DFT results

| formula | symmetry | experiment | functional | G [GPa] | Young's modulus E [GPa] |
|---|---|---|---|---|---|
| vanadium chromium silicide (V3Cr3Si2) | R32, no. 155 | - | r²SCAN | 151 | 374 |
| CsAg2TaSe4 | Ama2 | - | r2SCAN+rVV10 | 6.8 | 18.3 |
| LiGaGe | P63mc | - | r2SCAN+rVV10 | 49 | 117 |
| lithium platinum arsenide (Li7Pt2As3) | P3m1, no. 156 | - | r²SCAN | 35 | 89 |
| thorium protactinium nitride (Th3PaN) | Pm-3m, no. 221 | - | r²SCAN | 51 | 130 |
| terbium vanadium boride (Tb3V2B10) | P6/mmm, no. 191 | - | PBE | 191.6 | 436 |
| scheelite-type CaMoO4 | I41/a | shear modulus = 40 GPa, Young's modulus = 103 GPa | r²SCAN | 41 | 105 |
| Ca2Pd2Al intermetallic | C2/c, no. 15 | - | r²SCAN | 31 | 80 |